| crystal | space group | system | theory | remark | result |
|---|---|---|---|---|---|
| Th3As4 | I-43d, cubic | - | r2SCAN | - | bulk modulus K 101 GPa |
| LiCaGaN2 | P21/c, monoclinic | - | r2SCAN | - | magnetic moment per atom 0.00 μB per atom |
| P63/mmc V2AlC(0001) on P63/mmc BN(0001), fit 2 | - | - | r2SCAN+rVV10 | this method failed a lab check: work of separation | work per unit area to separate the interface into two free surfaces 1.02 J/m^2 |
| Cs2NaFeF6 | Fm-3m, cubic | at 300 K | r2SCAN+U | - | median mean free path (MFP) of heat-conducting phonons 23 nm; median group speed of heat-conducting phonon modes 2.1 km/s; median phonon scattering time for heat-carrying modes 8.0 ps |
| LaCu2 | P6/mmm, hexagonal | (0001) facet, terminated by La over 2 Cu | r2SCAN | - | electron work function 2.79 eV |
| Ba2Au6InAl | C2/m, monoclinic | - | r2SCAN | - | colour parameter L* 82; CIE 1976 a* coordinate 1; yellowness (b*) 4; C* (CIELAB color) 4 |
| C2H5N4O3PZn | C2/c, monoclinic | - | r2SCAN+rVV10 | - | ⟨q_Bader⟩(Zn) 1.40 e; ⟨q_Bader⟩(C) 1.82 e; ⟨q_Bader⟩(P) 3.67 e; ⟨q_Bader⟩(O) -1.52 e; ⟨q_Bader⟩(N) -1.38 e; ⟨q_Bader⟩(H) 0.27 e |
| C3H4LiN7O | P-1 | at 300 K | r2SCAN+rVV10 | - | v_median of heat carriers along the axis of smallest κ 1.6 km/s |
| K3Ce3PaS8 | R-3m | - | r2SCAN+rVV10 | - | convex hull distance ΔE_hull 30 meV per atom; cohesion energy 5.23 eV/atom; ρ 3.84 g/cm3; ΔE_f with SOC -2.080 eV/atom |
| non-crystalline Nb28.57O71.43 (at.%) | - | holes trapped by the film itself, mean over sites | HSE06 | this method failed its lab check; a learned potential made the glass | effective U for charge state +1 -0.97 eV |
| YSbF8 | P21/m | - | r2SCAN | - | highest longitudinal-optic (LO) polar mode frequency 722 cm^-1 |
| non-crystalline Si0.64Al0.27Ca0.09O1.226N0.366 | - | - | r2SCAN+rVV10 | a learned potential made the glass | c_v (harmonic, 100 K) 0.239 kJ/(kg K); c_v (harmonic, 150 K) 0.394 kJ/(kg K); c_v (harmonic, 200 K) 0.528 kJ/(kg K); c_v (harmonic, 250 K) 0.641 kJ/(kg K); c_v (harmonic, 300 K) 0.734 kJ/(kg K); c_v (harmonic, 400 K) 0.872 kJ/(kg K) |